Crystal & Space group & Method & Result & experiment \\
\hline
F4IrLi & I-42m, tetragonal & r2SCAN+U & density 6.70 g/cm³; energy above competing phases 63 meV/atom & - \\
silicon & I41/a, tetragonal & DFT-PBE & density 2.57 g/cm³; energy above competing phases 163 meV/atom; cohesive energy 4.39 eV/atom; states at Fermi level 0.05 per eV per atom & Si (Fd-3m): density 2.3 g/cm³ (bulk), cohesive energy 108 kcal/mol (298 K) \\
As2SiSr & I-42d, tetragonal & r2SCAN+rVV10 & density 4.40 g/cm³; cohesive energy 3.98 eV/atom & - \\
MnRuO4 & I41md & DFT (r2SCAN) & density 6.15 g/cm³; cohesive energy 5.08 eV/atom & - \\
MoO6Ra2Sr & C2/m, monoclinic & DFT-PBEsol & density 7.61 g/cm³ & - \\
InPd9 & C2, monoclinic & DFT-PBE & density 11.27 g/cm³; energy above competing phases 26 meV/atom; cohesive energy 3.74 eV/atom; states at Fermi level 1.91 per eV per atom & - \\
Be3Cu2Pt & R3m, rhombohedral & DFT (r2SCAN) & density 9.52 g/cm³; energy above competing phases 76 meV/atom; cohesive energy 4.45 eV/atom; states at Fermi level 0.33 per eV per atom & - \\
CdF8LiW & I-4, tetragonal & r2SCAN+U & density 5.76 g/cm³ & - \\
InLi2Mg & Fm-3m, cubic & DFT-PBEsol & density 3.490 g/cm³; mean distance to the nearest neighbour 2.870 Å; lattice constant a 6.628 Å; mean distance from the In site to its 8 nearest neighbours 2.870 Å & - \\
Cs4Ir2Na4O9 & C2/m, monoclinic & DFT (r2SCAN) & density 5.61 g/cm³; cohesive energy 3.75 eV/atom & - \\
GeTa2V3 & P63/mmc, hexagonal & DFT (r2SCAN) & density 10.90 g/cm³; cohesive energy 5.92 eV/atom; states at Fermi level 1.14 per eV per atom & - \\
dichromium nitride & P-3m1, trigonal & DFT-PBEsol & density 6.86 g/cm³; states at Fermi level 0.97 per eV per atom & Cr2N (hexagonal, P-31m): density 6.51 g/cm³ (theoretical) \\